DFT results

r2SCAN+rVV10 and r2SCAN run on Y2CBr2 in R-3m, #166 finished: Froehlich coupling parameter of the electron polaron = 1.63, polaron binding energy for electrons = 74 meV, polaron-renormalized electron effective mass = 0.85 m_0, average longitudinal optical (LO) phonon energy = 46 meV
PET-OMAD-S+D3(BJ) (machine-learned potential) run on Al6P5As in P3m1, #156 finished: formation enthalpy = -0.48 eV/atom
r2SCAN+U run on Fe2GeO4 in Fd-3m, temperature: 300, grain: 50 (remark: without scattering by spins) finished: r2SCAN+U Boltzmann-transport lattice thermal conductivity κl along the highest-κ direction at 300 K = 14.24 W/(m K), average lattice thermal conductivity of the isotopically pure crystal at 300 K (BTE, r2SCAN+U) = 13.97 W/(m K), κph,a (300 K, r2SCAN+U BTE) = 14.24 W/(m K), b-axis lattice thermal conductivity κl at T = 300 K from Boltzmann transport theory at the r²SCAN+U level = 14.24 W/(m K), lattice thermal conductivity along the c axis at 300 K (BTE, r2SCAN+U) = 13.05 W/(m K)
HSE06 hybrid DFT run on cubic InP in F-43m, #216, Pd substitutional on In, site fraction 1/16 (remark: doubtful: a hybrid seldom loses a moment, so this one has probably kept a false state from its start) finished: calculated widest gap in the density of states around EF = 0.720 eV, calculated electronic gap between occupied and empty levels = 0.000 eV, total spin moment per cell = 0.000 μ_B, maximum atom-resolved spin moment = 0.000 μ_B; vs measured: undoped InP (zincblende, F-43m): band gap = 1.34 eV (300 K, direct)
r2SCAN+rVV10 run on Cd0.875V0.125S in P63mc, #186, disordered solid solution finished: mean atomic volume = 24.5 Å³ per atom
r2SCAN meta-GGA run on YRhBC in P4/nmm finished: nearest-neighbour bond length d(B–C) = 1.49 Å, nearest-neighbour bond length d(Rh–B) = 2.22 Å, nearest-neighbour bond length d(Y–C) = 2.41 Å
r2SCAN meta-GGA run on Rh3PtB2 in Pm, #6 finished: elastic stiffness C11 = 269 GPa, elastic stiffness C12 = 218 GPa, elastic stiffness C13 = 239 GPa, elastic stiffness C22 = 325 GPa, elastic stiffness C23 = 197 GPa, elastic stiffness C33 = 366 GPa
r2SCAN meta-GGA run on ullmannite-type IrSbSe, for T = 600 K finished: κL = 7.7 W/(m K), lattice thermal conductivity κ_pure of isotopically pure material = 7.8 W/(m K), lattice thermal conductivity of a polycrystal with 100 nm grains = 4.7 W/(m K), lattice thermal diffusivity = 3.8 mm²/s, constant-volume heat capacity = 2.03 MJ/(m³ K), heat-capacity-weighted anharmonic linewidth (% of frequency) = 0.59
HSE06 hybrid DFT run on Cu2ZrTe3 in C2/m, #12 finished: calculated minimum vertical gap between the valence and conduction bands = 0.52 eV, calculated SOC-corrected band gap = 0.18 eV, calculated minimum vertical band gap in the presence of SOC = 0.42 eV
r2SCAN meta-GGA run on La3MgC4 in C2/m, #12 finished: elastic stiffness C44 = 41.8 GPa, elastic stiffness C66 = 38.7 GPa
r2SCAN meta-GGA run on Sc4AuInC2 in P-6m2, #187 finished: R(450 nm) = 47 %, R(550 nm) = 50 %, R(633 nm) = 45 %, R(650 nm) = 44 %
r2SCAN meta-GGA run on Sr2GaSbO6 in P21/c, 121Sb Mössbauer spectrum finished: isomer shift at Sb nuclei (InSb standard) = 8.60 mm/s, Sb quadrupole coupling constant = -0.17 mm/s, main component Vzz of the EFG tensor at Sb = 0.39 ×10²¹ V/m², asymmetry parameter η of the Sb EFG tensor = 0.51
r2SCAN meta-GGA run on HfNiAl2 in Cmcm, #63 finished: elastic stiffness C44 = 75.4 GPa, elastic stiffness C55 = 139 GPa, elastic stiffness C66 = 86.8 GPa
r2SCAN+U run on Sr10Mg2Fe3Mo5O30 in P-1, #2 finished: main component Vzz of the EFG tensor at Mg = -0.62 ×10²¹ V/m², asymmetry parameter η of the Mg EFG tensor = 0.78, Mg NQCC (absolute value) = 2.97 MHz, highest NQR transition frequency for Mg = 0.816 MHz
r2SCAN meta-GGA run on Sr2Ni5Si4 in C2/m, #12 finished: hyperbolic bandwidth = 0.00 eV, absorptive part ε2 of the interband dielectric function averaged from 800 to 2500 nm = 25
r2SCAN meta-GGA run on Y3NiGe3 in C2/m finished: average Y Bader charge = 1.58 e, average Ni Bader charge = -0.65 e, average Ge Bader charge = -1.37 e
r2SCAN+rVV10 run on ordered ZnTe0.8Se0.2 in P3m1, #156, for T = 300 K finished: cutoff frequency for 50% of the phonon heat transport in 100 nm grains = 51 1/cm, cutoff frequency for 90% of the phonon heat transport in 100 nm grains = 95 1/cm
r2SCAN meta-GGA run on MnCu5Ge2 in Amm2 (remark: not the ground state) finished: net magnetic moment μ = 0.50 μ_B/atom
r2SCAN+rVV10 run on Na3ReCl7 in Cm, #8 finished: average Na Bader charge = 0.89 e, average Re Bader charge = 1.83 e, average Cl Bader charge = -0.64 e
r2SCAN+SOC run on ScTi3Fe8 in R3m, #160 finished: MCA energy = 0.0003 meV per magnetic atom, total spin magnetisation (μ₀M_spin) = 0.97 T
r2SCAN with HSE06 band edges run on Ba3Lu4O9 in R3, interstitial Lu, in the growth that favours it most finished: formation energy at the VBM for charge state +3 = -6.66 eV
r2SCAN meta-GGA run on Hf4Al2CN in P-3m1 finished: main component Vzz of the EFG tensor at N = -0.31 ×10²¹ V/m², asymmetry parameter η of the N EFG tensor = 0.00, N NQCC (absolute value) = 0.152 MHz, highest NQR transition frequency for N = 0.114 MHz
r2SCAN meta-GGA run on MnFe in P4/mmm, #123 finished: largest atom-resolved magnetic moment = 3.50 μ_B, magnetisation μ0M = 1.15 T, spin polarization ratio at the Fermi energy (absolute value) = 29 %, magnetic energy difference ΔE = E_other − EFM (lowest-energy other order) = -117 meV per magnetic atom
r2SCAN+U+rVV10 and HSE06 run on NiV2F12 in P-1 finished: optical dielectric constant = 2.70, ε0 − ε∞ = 2.91, real part of the refractive index = 1.64, optical birefringence = 0.024, reflectivity below the band gap = 0.059, electronic polarisability = 15.4 Å³ per formula unit
SCAN+rVV10 run on BaScB2O6 in R-3, neutral Sc-on-Ba antisite, 40-atom cell, from the pure elements (remark: doubtful: it includes the strain energy of another functional's geometry) finished: energy of formation = 0.03 eV
r2SCAN meta-GGA run on skutterudite Sn3Ir2Se3 in R-3, #148 finished: ⟨V_Bader⟩(Sn) = 21.2 Å^3, ⟨V_Bader⟩(Ir) = 21.7 Å^3, ⟨V_Bader⟩(Se) = 24.9 Å^3
r2SCAN meta-GGA run on Hf3Ta2Al2Si(0 0 1) surface in Cmcm, #63 finished: surface energy per unit area = 2.51 J m-2
Boltzmann equation in r2SCAN+rVV10 run on Al2CTe in I-42d, #122 finished: wave-like tunneling fraction of the lattice thermal conductivity at 300 K from the Boltzmann transport equation with r2SCAN = 0.78 %, κL anisotropy (max/min) at 300 K from the r²SCAN phonon BTE = 1.14, lowest directional κL at 300 K (r2SCAN, phonon BTE) = 20.15 W/(m K), mean relative phonon linewidth at 300 K (BTE, r2SCAN) = 0.48 %, average lattice thermal conductivity at 300 K (r2SCAN+rVV10) = 21.1 W/(m K)
r2SCAN meta-GGA run on TiPtGa in P63/mmc, #194 (remark: metallic, and in good metals electrons carry most of the heat) finished: ratio of bulk modulus to shear modulus = 2.87, P-wave velocity VP = 4.69 km s⁻¹, vt = 2.29 km s⁻¹, average sound velocity = 2.57 km s⁻¹, ΘD = 309 K, minimum phonon thermal conductivity = 0.84 W/(m K)
r2SCAN meta-GGA run on La5Cu6 in Cmmm finished: ρ × λ (worst axis) = 30.4 ×10⁻¹⁶ Ω m², transport spin polarization Pt = -12 %
r2SCAN with HSE06 band edges run on K4SnO4 in P-1, #2, H interstitial, growth conditions giving the lowest defect formation energy (remark: further charges may be stable) finished: formation energy at the VBM for charge state +1 = -1.93 eV, formation energy at the VBM for charge state -1 = 4.84 eV
r2SCAN+rVV10 shifted to the HSE06 gap run on C10H18MgN12O6 in P-1 finished: long-wavelength index of refraction = 1.75, optical dielectric constant = 3.07, refractive index n (λ = 589 nm) = 1.80, birefringence in the long-wavelength limit = 0.465, birefringence (λ = 589 nm) = 0.538, Abbe number (νd) = 20